We ran r²SCAN shifted to the HSE06 gap+SOC on KRaBiTeO6 in No. 129 and found that its refractive index at long wavelengths is 2.14, its electronic permittivity is 4.58, its refractive index at 589 nm is 2.24, its birefringence at long wavelengths is 0.016, its birefringence at 589 nm is 0.021 and its onset of direct absorption at 1 per μm is 3.55 eV.
We ran r²SCAN shifted to the HSE06 gap on cadmium metagermanate perovskite in No. 62 and found that its refractive index at long wavelengths is 2.05, its electronic permittivity is 4.18, its refractive index at 589 nm is 2.09, its birefringence at long wavelengths is 0.008, its birefringence at 589 nm is 0.007 and its Abbe number is 32.